Mn3V(PO4)6 (R3, no. 146) by r2SCAN+U → Mn 3d projected DOS at the Fermi level (states/eV per Mn atom) 0.10, V 3d projected DOS at the Fermi level (states/eV per V atom) 0.027, P 3p projected DOS at the Fermi level (states/eV per P atom) 0.004, O 2p projected DOS at the Fermi level (states/eV per O atom) 0.52
Zr6CO (R32, no. 155) by DFT (r2SCAN) → Zr 4d projected DOS at the Fermi level (states/eV per Zr atom) 1.01, C 2p projected DOS at the Fermi level (states/eV per C atom) 0.22, O 2p projected DOS at the Fermi level (states/eV per O atom) 0.050
ordered Ca3Mg1.5Zn0.5 (P2_1/m, no. 11) by DFT (r2SCAN) → Ca 3d projected DOS at the Fermi level (states/eV per Ca atom) 0.76, Zn 3d projected DOS at the Fermi level (states/eV per Zn atom) 0.005
RhIr3Al4 (I4/mmm, no. 139) by DFT (r2SCAN) → Rh 4d projected DOS at the Fermi level (states/eV per Rh atom) 0.57, Ir 5d projected DOS at the Fermi level (states/eV per Ir atom) 0.34, Al 3p projected DOS at the Fermi level (states/eV per Al atom) 0.095
Sr3PdGa2 (Pnma, no. 62) by DFT (r2SCAN) → Sr 4d projected DOS at the Fermi level (states/eV per Sr atom) 0.54, Pd 4d projected DOS at the Fermi level (states/eV per Pd atom) 0.24, Ga 4s projected DOS at the Fermi level (states/eV per Ga atom) 0.022, Ga 4p projected DOS at the Fermi level (states/eV per Ga atom) 1.25
CuCr2S4 (Pnma, no. 62) by DFT (r2SCAN) → Cu 3d projected DOS at the Fermi level (states/eV per Cu atom) 0.77, Cr 3d projected DOS at the Fermi level (states/eV per Cr atom) 0.35, S 3p projected DOS at the Fermi level (states/eV per S atom) 0.51
Mg2NbIr5B2 (P4/mbm, no. 127) by DFT (r2SCAN) → Nb 4d projected DOS at the Fermi level (states/eV per Nb atom) 1.11, Ir 5d projected DOS at the Fermi level (states/eV per Ir atom) 0.22, B 2p projected DOS at the Fermi level (states/eV per B atom) 0.083
PtCu (P-6m2, no. 187) by DFT (r2SCAN) → Pt 5d projected DOS at the Fermi level (states/eV per Pt atom) 0.48, Cu 3d projected DOS at the Fermi level (states/eV per Cu atom) 0.11